DFT results

When Ti2TaAl5 (P4/mmm) is calculated with EAM (force field), the lowest zone-centre optic mode frequency (negative when imaginary) is 80.01 cm⁻¹.
We ran EAM (force field) on AgCuAl3 (P3m1) and found that its lowest zone-centre optic mode frequency (negative when imaginary) is 83.91 cm⁻¹.
When RbCu2TaTe4 (Ama2) is calculated with r²SCAN, the ion-clamped dielectric constant (r²SCAN) is 6.90.
We ran PBEsol on rutile-type osmium dioxide ((001) biaxial strain, ε = +2%) and found that its lowest zone-centre optic mode frequency (negative when imaginary) is 154.4 cm⁻¹.
We ran r2SCAN+rVV10 on Li4Sr3CaAs4 (P63mc) (remark: without LO-TO splitting) and found that its highest Γ-point phonon frequency is 437 cm⁻¹.
When CsNbO2F2 (Amm2) is calculated with r2SCAN+rVV10, the net spin moment is 0.00 μ_B/atom.
When CoBe3 (I4/mmm) is calculated with r²SCAN, the volumetric mass density is 4.29 g/cm^3, the ΔE vs. competing phases is 37 meV per atom, the cohesion energy is 4.22 eV/atom and the total DOS at the Fermi energy is 0.25 per eV per atom.
When a (110)-oriented surface of LaVN2F2 (Imma) (10.7-Å-thick slab) is calculated with PBEsol, the calculated bandgap is 1.47 eV.
We ran PBEsol on zincite (zinc(II) oxide) ((0001) biaxial strain, ε = -2.4%) and found that its lowest zone-centre optic mode frequency (negative when imaginary) is 80.76 cm⁻¹, its lattice thermal conductivity at room temperature, averaged over x, y and z is 44.71 W/mK, its lattice contribution to the thermal conductivity normal to the c axis at room temperature is 40.64 W/mK, its c-axis lattice thermal conductivity at room temperature is 52.83 W/mK and its mean phonon thermal conductivity κph at room temperature, excluding phonon-isotope scattering is 50.07 W/mK. In the lab, unstrained ZnO (P63mc) shows a thermal conductivity of 60 W/(m K) (ceramic, 298 K, 0.5% porosity) and a thermal conductivity of 54 W/(m K) (single crystal, along c, 300 K). In the lab, unstrained ZnO (wurtzite, P63mc) shows a thermal conductivity of 60 W/(m K) (in the basal plane).
When β-cadmium orthotellurate is calculated with r2SCAN+rVV10, the calculated smallest direct gap is 1.41 eV.
We ran HSE06@PBE on CaGa4O7 (C2/c) ((001) biaxial strain, ε = -1%) and found that its calculated bandgap is 4.25 eV.
We ran r²SCAN on EuMg2F6 (P4/mmm) and found that its mean atomic volume is 13.6 A^3/atom.
When LuNi2Pb (Fm-3m) is calculated with r²SCAN, the calculated bandgap is 0.00 eV.
We ran r²SCAN on a (10-10)-oriented surface of dhcp aluminum (12.4-Å-thick slab) (remark: doubtful) and found that its density of states within about 0.2 eV of the Fermi energy is 0.337 states/eV per atom.
When Al2AsSb (P-4m2) ((001) biaxial strain, ε = +2%) is calculated with rSCAN, the calculated lowest direct band-gap energy E_dir is 0.969 eV.
When LaSnI (P-3m1) is calculated with r2SCAN+rVV10, the volumetric mass density is 5.74 g/cm^3, the ΔE vs. competing phases is 142 meV per atom, the cohesion energy is 4.20 eV/atom and the total DOS at the Fermi energy is 0.37 per eV per atom.